First-principles data

At the PET-OMat-S (machine-learned potential) level, Al5PtCo2Ir2 [C2/m] shows a formation energy from the elements of -0.8 eV atom⁻¹.

According to r2SCAN+U, NiCeNaF6 [P-31c] has a calculated energy band gap of 2.3 eV.

According to r2SCAN+rVV10, C6H3ClN2O4 [P212121] has a hull distance of 638 meV/atom, a cohesion energy of 4.81 eV atom⁻¹ and a theoretical density of 1.82 g/cc.

According to HSEsol, Mn2BaP2 [I4/mmm] (remark: in its own antiferromagnetic order) has a net magnetization of 0.0 Bohr magnetons per atom.

According to r2SCAN+U shifted to the HSE06 gap, Ce3KBr8 [C2/m] has a refractive index along the c axis at 589 nm of 1.80, a b-axis refractive index at 589 nm of 1.93 and a refractive index at 589 nm normal to the bc plane of 2.22.

At the r²SCAN level, SnAl2Ag9 [P4/mmm] shows a shortest Ag–Al bond length of 2.85 Å, a nearest-neighbour Ag–Ag distance of 2.86 Å and a shortest Ag–Sn bond length of 2.90 Å.

According to HSE06+BSE, CH4 [I-43m] (at 1 GPa) has a lowest direct exciton binding energy of 1.741 eV, a lowest optically allowed excitonic transition energy of 7.959 eV and a BSE refractive index at 589 nm of 1.580.

According to r2SCAN with HSE06 band edges, Dy on Sn's site in TiSn3O8 [Immm] (site 2b at 0 0.5 0.5) (remark: further charges may be stable) has a zero-phonon line (ZPL) for electron capture at q = 0 of 3.22 eV, a Franck-Condon shift dFC for capture of an electron by a center of charge 0 of 1.10 eV, an average phonon energy for electron capture in charge state 0 of 54 meV, a lower bound on the HR factor for electron capture at charge 0 of 20.3, a classical energy barrier to non-radiative electron capture by the defect in charge state 0 of 1.02 eV and a vertical emission energy for radiative electron capture by the 0 state of 2.12 eV.

At the r²SCAN level, ordered Mg0.5Hg0.5S [R3m] shows a me* (DOS) of 0.15 mₑ, a 300 K effective density of conduction-band states NC of 1.5e+18 cm⁻³, an E_CB2 − E_CB1 of 2.71 eV, a valence-band hole effective mass of 0.83 mₑ, a hole density-of-states effective mass of 2.0 mₑ and an effective valence band density of states (300 K) of 7.2e+19 cm⁻³.

At the r2SCAN+rVV10 level, UPm3K3S8 [R-3m] shows an in-plane (ab) electron effective mass of 8.2 mₑ.

According to r2SCAN with HSE06 band edges, a Mg-for-Cu substitution in AlZn2CuSe4 [I-42m] (in the growth regime where the defect forms most readily) has an E_f(q = +1, EF = E_VBM) of -0.61 eV, an E_f(q = 0, EF = E_VBM) of 1.60 eV and an E_f(q = -1, EF = E_VBM) of 4.46 eV.

According to r²SCAN, SrPoB2O6 [R-3] has an energy separation between the two highest valence bands of 0.83 eV.

At the r²SCAN level, OsCrRbO6 [P312] shows a CBM effective mass of 25.00 mₑ.

At the r2SCAN+rVV10 level, monolayer MoSi2N4 on TiS2 shows an ideal work of separation (unrelaxed) of 0.300 J m-2, an out-of-plane spacing between the 2D layer and the electrode of 3.26 Å, a contact work function of 5.92 eV and a vacuum level change (sheet-covered minus bare surface) of -0.494 eV.

At the HSE level, CuAgCs2Br4Cl2 [I4/mmm] shows a calculated smallest direct gap of 0.46 eV, a calculated band gap in the presence of spin-orbit coupling of 0.34 eV and a calculated direct band gap with SOC of 0.45 eV.

At the r2SCAN+rVV10 level, a random alloy of GeSe0.5S1.5 [Fdd2] shows an average Ge–Se bond length of 2.36 Å and an average Ge–S bond length of 2.23 Å.

According to r2SCAN shifted to the HSE06 gap with spin–orbit coupling, Cd2SbAt [I-42d] has a calculated absorption onset energy minus bandgap of 0.20 eV, a direct absorption onset at α = 10 μm⁻¹ of 2.11 eV, a direct-transition absorption coefficient α(589 nm) of 9.8 per μm and a η_max of an ideal 0.5 μm thick solar cell (direct transitions only) of 16.7 %.

According to HSE, ZnPt2Sc [Fmmm] has an average volume per atom of 16 Å^3/atom.

According to r²SCAN, CaCuAgIn [F-43m] has an average volume per atom of 20 Å^3/atom.

According to r2SCAN with HSE06 band edges, a P-for-N substitution in VCa3N3 [Cmcm] (8g site at (0.19, 0.62, 0.25), under growth conditions most favorable to the defect) has a formation energy for EF in the middle of the band gap of 1.85 eV.

At the WC level, TiV4Mo [F-43m] shows a calculated energy band gap of 0.0 eV.

At the rev-vdW-DF2 level, BaRuCdH6 [Cm] shows an average volume per atom of 12 Å^3/atom.

According to r²SCAN, GaCu2Mg3Ca2 [Cm] has a C44 of 32.5 GPa, a C55 of 27.0 GPa, a C66 of 33.6 GPa, a C15 of -2.0 GPa, a C25 of 4.3 GPa and a C35 of -7.5 GPa.

According to r2SCAN+rVV10, Bi4Ir [I41/a] has a shortest Ir–Bi bond length of 2.87 Å.

At the r2SCAN with spin–orbit coupling level, holes in RbLaF4 [Pnma] (remark: The holes are so heavy that they may hop rather than move in bands, which the calculation assumes) shows a thermopower S with 1e+18 carriers/cm³ at 300 K of 828 uV/K, a thermopower S with 1e+19 carriers/cm³ at 300 K of 629 uV/K, a thermopower S with 1e+20 carriers/cm³ at 300 K of 431 uV/K and a thermopower S with 1e+21 carriers/cm³ at 300 K of 231 uV/K.

According to HSE, Ag4Y3LaTe8 [P1] has a highest Gamma-point phonon wavenumber of the calculated cell of 183.1 cm-1 and an E_mix (ref. YAgTe2 and LaAgTe2, both P212121) of 3.229 meV/atom.

According to PBEsol+DMFT, Sm2CrMoO8 [I-4m2] (+1.5% uniaxial strain along [001]) has a largest long-lived d-shell local moment in the paramagnetic state of 1.734 Bohr magnetons and a max. d-shell μ_inst of 2.178 Bohr magnetons.

According to r2SCAN+rVV10, ReAg2Cl7 [C2/c] has a μ0M of 0.090 T and a spin polarization at EF of 100 %.

At the HSE level, Mn3CrP6O24 [R3] shows a calculated energy band gap of 1.1 eV.

According to HSE, Cu5Ag [P4/mmm] (under uniaxial strain of +1.5% in the [110] direction) has a min. optical phonon freq. at Γ (imag. as negative) of 70.09 cm-1.

At the r²SCAN level, In4Ba3O9 [R32] shows a shortest In–O bond length of 2.13 Å and a shortest Ba–O bond length of 2.72 Å.

At the HSE level, a disordered solid solution of Ag0.375Cu0.625GaS2 [I-42d] shows a calculated band gap in the presence of spin-orbit coupling of 2.07 eV and a calculated band gap bowing parameter of 0.46 eV.